DFT results

We ran r2SCAN+U on monoclinic Na₂CaNiF₆ (P2₁/c, No. 14) and found that its hole mass (along b) is 26 m_e and its hole mass (at 6° from c) is 34 m_e.